Calculated properties

Crystal; Space group; Method; Result
LiCoCrO4; P4122; r2SCAN meta-GGA; "unit cell volume 260.1 Å³; number of atoms in the cell 28"
antimony tritelluride; No. 164; rev-vdW-DF2; unit cell volume (5 atoms) 167.6 Å³
CoSb3; Im-3; DFT (PBEsol); unit cell volume (32 atoms) 725.1 Å³
D019 Ir3W; -; r2SCAN meta-GGA; "unit cell volume 115.6 Å³; number of formula units Z 2; volume per atom 14.44 Å³"